DFT results

Task: estimate the DFT (r2SCAN) result for Sr₂CaPd₂ (R-3, rhombohedral).
Answer: mean ε2 of the transitions between bands from 800 to 2500 nm 31.0, mean absorption of a small sphere in water from 700 to 1350 nm 7.6 μm² per μm³ and mean absorption of a small sphere in water from 400 to 700 nm 31.2 μm² per μm³

Task: estimate the DFT (r2SCAN) result for Li₂NiGa (F-43m, cubic).
Answer: mean ε2 of the transitions between bands from 800 to 2500 nm 25.1, mean absorption of a small sphere in water from 700 to 1350 nm 3.7 μm² per μm³ and mean absorption of a small sphere in water from 400 to 700 nm 26.2 μm² per μm³

Task: estimate the DFT (r2SCAN) result for PdAlO₂ (R-3m, rhombohedral).
Answer: mean ε2 of the transitions between bands from 800 to 2500 nm 3.9, mean absorption of a small sphere in water from 700 to 1350 nm 11.9 μm² per μm³ and mean absorption of a small sphere in water from 400 to 700 nm 30.8 μm² per μm³